Computed values

orthorhombic Y-123 in Pmmm by rev-vdW-DF2 -> cell volume (13 atoms) 172.8 Å³, volume per atom 13.29 Å³